Calculated properties

When Sr3PbTe4 (P4/mmm) is calculated with r²SCAN, the minimum optical phonon frequency ω_min at the Γ point (imaginary modes negative) is -27.15 cm⁻¹, the direction-averaged optical dielectric constant is 8.081 and the direction-averaged n(0) is 2.843.
We ran r²SCAN on PbGe8Si3 (P3m1) and found that its minimum optical phonon frequency ω_min at the Γ point (imaginary modes negative) is 34.07 cm⁻¹.
We ran MACE-MPA-0 (machine-learned potential) on Gd3ScO (Pm-3m) (-1.2% (001) biaxial strain) (remark: not the ground state) and found that its minimum optical phonon frequency ω_min at the Γ point (imaginary modes negative) is 84.44 cm⁻¹.
When Co8Ag (I4/mmm) is calculated with EAM (force field), the minimum optical phonon frequency ω_min at the Γ point (imaginary modes negative) is 131.1 cm⁻¹.
When Ag2HgSiSe3Te (Cm) is calculated with GGA-PBEsol, the minimum optical phonon frequency ω_min at the Γ point (imaginary modes negative) is 15.69 cm⁻¹.
When MnSiO3 (R-3) (ε_biax = +1.6% in the (0001) plane, all other strains zero) is calculated with HSE, the minimum optical phonon frequency ω_min at the Γ point (imaginary modes negative) is 163.1 cm⁻¹.
We ran GGA-PBEsol on CaRuNiO6 (P312) and found that its minimum optical phonon frequency ω_min at the Γ point (imaginary modes negative) is 148.9 cm⁻¹.
When Ag2LiSbS4 (I-42m) is calculated with GGA-PBEsol, the minimum optical phonon frequency ω_min at the Γ point (imaginary modes negative) is 40.26 cm⁻¹.
We ran r²SCAN on ordered InAl0.5Ga0.5Se3 (P1) (at 8 GPa) and found that its minimum optical phonon frequency ω_min at the Γ point (imaginary modes negative) is 46.02 cm⁻¹, its direction-averaged optical dielectric constant is 7.526 and its direction-averaged n(0) is 2.743.
We ran GGA-PBEsol on tetragonal KNbO3 and found that its minimum optical phonon frequency ω_min at the Γ point (imaginary modes negative) is -115.5 cm⁻¹.
When InGaS2Se (Cm) (ε_biax = +2.25% in the (001) plane, all other strains zero) is calculated with MACE-MPA-0 (machine-learned potential), the minimum optical phonon frequency ω_min at the Γ point (imaginary modes negative) is 28.58 cm⁻¹.
When Zr2Co2Au (Immm) is calculated with EAM (force field) (remark: doubtful: it relaxed to a cell whose proportions differ from the given one's by over 8%), the minimum optical phonon frequency ω_min at the Γ point (imaginary modes negative) is 19.32 cm⁻¹.
We ran r²SCAN on MgZnPb2As4 (I-4) and found that its minimum optical phonon frequency ω_min at the Γ point (imaginary modes negative) is 48.81 cm⁻¹.
We ran LDA on Mn3CdN (Pm-3m) (remark: not the ground state) and found that its minimum optical phonon frequency ω_min at the Γ point (imaginary modes negative) is 114.0 cm⁻¹.
We ran GGA-PBEsol on L12 CrNi3 (Pm-3m) (ε = +2% along [001], all other strain components zero) and found that its minimum optical phonon frequency ω_min at the Γ point (imaginary modes negative) is 206.5 cm⁻¹.
We ran GGA-PBEsol on LiYTe2 (P3m1) and found that its minimum optical phonon frequency ω_min at the Γ point (imaginary modes negative) is 78.72 cm⁻¹, its direction-averaged optical dielectric constant is 7.574, its mean κ_lat (T = 300 K) is 4.224 W m⁻¹ K⁻¹, its κ_L perpendicular to c at room temperature is 5.434 W m⁻¹ K⁻¹, its κ_L,c(300 K) is 1.806 W m⁻¹ K⁻¹ and its average κ_L at room temperature (isotopically pure) is 4.273 W m⁻¹ K⁻¹.